DFT-r2SCAN run on VSiO2 (R-3m) finished: volume of the unit cell (hexagonal axes) = 115.5 Å³, number of formula units Z = 3